formula & space group & method & result \\
\hline
Pu2Cl3F & C2/m & r2SCAN+rVV10 & cohesive energy of the solid 4.66 eV per atom; volumetric mass density 6.89 g/cm3; ΔE_f with SOC -2.535 eV per atom \\
Ba4MgCd & P4/mmm & r2SCAN & cohesive energy of the solid 1.97 eV per atom; volumetric mass density 3.88 g/cm3 \\